Simulation summary

Crystal; Space group; System; Theory; Frequency below which heat is carried in 100 nm grains (50%) [cm-1]; Frequency below which heat is carried in 100 nm grains (90%) [cm-1]
Ba₂CrWO₆; No. 139; T/K = 600; r²SCAN+U; 85; 345